DFT results

compound  space group  theory  colour CIELAB (L*)  colour CIELAB (a*)  colour CIELAB (b*)  colour CIELAB (C*)
tetragonal ScNiC2  P4/nmm, tetragonal  r²SCAN  73  2  2  3
hexagonal CaRh6Ge4  P-6m2, hexagonal  r²SCAN  78  3  3  4
tetragonal BaIr4In6  I-42m, tetragonal  r²SCAN  71  -2  4  4
orthorhombic Y2PdPt5  Pbam, orthorhombic  r²SCAN  80  -4  -6  7
CaCuZnSi2  I-4m2  r²SCAN  71  1  -4  4
tetragonal Au5GeSb4  I4/mmm, tetragonal  r²SCAN  91  1  -1  2
Mg3In2Sn2  C2/m  r²SCAN  85  1  -2  2
monoclinic RaSrAs6  Cm, monoclinic  r²SCAN+rVV10  69  -2  0.00  2
tetragonal Sc2HfPd  P4/mmm, tetragonal  r²SCAN  78  6  3  7
rhombohedral UB2C  R-3m, rhombohedral  r²SCAN  73  2  3  3
orthorhombic Dy2ReC2  Pnma, orthorhombic  r²SCAN  70  2  -1  2
Pt2CuB  Cmcm  r²SCAN  80  -2  2  3